Crystal & Symmetry & Theory & Remark & Energy of formation [eV per atom] \\
\hline
WPtAl & P4/nmm, #129 & MS2 & doubtful: it includes the strain energy of another functional's geometry & -0.33 \\